crystal; symmetry; method; result
Ca2ZrPbO6; R3; DFT-PBEsol; "volume of the conventional unit cell (hexagonal axes) 406.5 Å³; number of atoms in the cell 30"
Sr3Ca3Ga4As8; C2; PET-MAD-S 1.6 (machine-learned potential); "volume of the conventional unit cell 924.8 Å³; number of atoms in the cell 36; volume per atom 25.69 Å³"